First-principles data

DFT-LDA run on V₃ZrS₅Te₃ (No. 156) finished: average DOS within approximately ±0.4 eV of the Fermi level = 0.716 states/eV per atom, spin polarization near EF = -13.63 %, highest spin magnetic moment among all atomic sites = 0.742 μB
optB88-vdW run on In₂Cu₉Ge (No. 123), -1% biaxial strain in the (110) plane finished: average DOS within approximately ±0.4 eV of the Fermi level = 0.302 states/eV per atom
r2SCAN+D3(BJ) run on Pd3In7 (Im-3m), As substituting for Pd, 1 in 12 (remark: doubtful) finished: average DOS within approximately ±0.4 eV of the Fermi level = 0.245 states/eV per atom
PBEsol+SOC run on Fe₂RuSr₃O₉ (No. 123) finished: average DOS within approximately ±0.4 eV of the Fermi level = 0.409 states/eV per atom, highest spin magnetic moment among all atomic sites = 2.857 μB, maximum absolute m_orb over all atomic sites = 0.025 μB
GGA-PBEsol run on Ir8Ni (Immm) finished: average DOS within approximately ±0.4 eV of the Fermi level = 1.088 states/eV per atom
r²SCAN run on ReTa₄Te₁₀ (No. 8), -2% biaxial strain in the (001) plane finished: average DOS within approximately ±0.4 eV of the Fermi level = 0.463 states/eV per atom
GGA-PBEsol run on MnFePtNi (Pmmm) finished: average DOS within approximately ±0.4 eV of the Fermi level = 0.915 states/eV per atom, highest spin magnetic moment among all atomic sites = 3.096 μB
r²SCAN run on GaAgLa₄ (No. 124), hafnium-for-lanthanum substitution (Hf_La), 1 in 16 finished: average DOS within approximately ±0.4 eV of the Fermi level = 1.182 states/eV per atom